Crystal & Symmetry & Theory & Result \\
\hline
AlBSb$_2$ & P-4m2, No. 115 & r2SCAN & conventional cell volume (4 atoms) 94.70 Å³ \\
NaLiAl$_2$Se$_4$ & I-4, No. 82 & PBEsol & unit-cell volume 394.0 Å³; number of atoms in the cell 16 \\